Ba2Te3O8 [C2/c]; r2SCAN+rVV10; elastic constant (C46) 1.1 GPa
Cmc2_1 Si2N2O(110) with a Fd-3m C(100) overlayer; r2SCAN+rVV10; work of separation 2.81 J/m²; shortest distance across 1.49 Å; interface dipole 0.15 eV
Ge2Se3 [R-3m]; HSE06; theoretical band gap 0.0 eV; vs measured: Ge2Se3 (amorphous): optical gap 1.8 eV
Rb3Ag2PuCl9 [C2/m]; r2SCAN+rVV10; electron density of states mass 9.4 m_e; effective density of conduction states at 300 K 7.3e+20 per cm³; distance to the next conduction band of its spin 0.22 eV; hole mass 4.6 m_e; hole density of states mass 6.3 m_e; effective density of valence states at 300 K 3.9e+20 per cm³
DyFe5B2(130) [Immm]; r2SCAN; surface energy 2.5 J/m2
SrMg2In2 [I4/mmm]; AM05; density of states within about 0.2 eV of the Fermi level 0.445 states/eV per atom
Cs3LaY2S6 [C2/m], at 300 K; r2SCAN+rVV10; frequency below which heat is carried in 100 nm grains (50%) 53 cm-1; frequency below which heat is carried in 100 nm grains (90%) 138 cm-1
NaSr3Cl7 [Cmcm]; r2SCAN+rVV10; formation energy -2.7 eV/atom
Ba8Mo8O23 [I4/mmm]; r2SCAN; bulk modulus 166 GPa
AgAlSeS [Cc], Ag vacancy, in the growth that favours it most; r2SCAN with HSE06 band edges (remark: further charges may be stable); formation energy with Fermi level in mid gap 0.01 eV
RuPt2 [Immm]; r2SCAN; states at the Fermi level per eV per atom of its element (Ru 4d) 1.75; states at the Fermi level per eV per atom of its element (Pt 5d) 0.91
PtTe2 monolayer contacted by Cu(110); r2SCAN+rVV10; unrelaxed work of separation 1.34 J/m²; spacing 2.40 Å; work function of the contact 4.48 eV